Computed values

La9Ni5O19 (Fmm2); r2SCAN+U, from the elastic constants; longitudinal sound velocity vl (polycrystalline average): 5.71 km/s; polycrystalline transverse sound velocity: 3.04 km/s; θD from the elastic constants Cij: 415 K